1. GeO6SiW (P2): rev-vdW-DF2 unit cell volume (Z = 1) 151.9 Å³
2. AlB2-type NbB2 (P6/mmm): PET-OMAD-S (machine-learned potential) volume of the unit cell (3 atoms) 27.33 Å³
3. TaNb3O8 (Cmmm): PBEsol cell volume 279.9 Å³, number of formula units Z 2
4. NbNiP (Pnma): r2SCAN conventional cell volume (12 atoms) 154.3 Å³
5. Ba2O6SSr (Fm-3m): r2SCAN+D3(BJ)-ATM unit cell volume 543.7 Å³, number of formula units Z 4
6. Fr2I5Tl3 (C2/m): PET-MAD-S 1.6 (machine-learned potential) unit cell volume (20 atoms) 1011 Å³
7. B4Ga2TiW2 (Immm): r2SCAN cell volume V (Z = 2) 189.7 Å³
8. Ni2Ti (Fd-3m): MACE-MPA-0 (machine-learned potential) volume of the unit cell (24 atoms) 304.2 Å³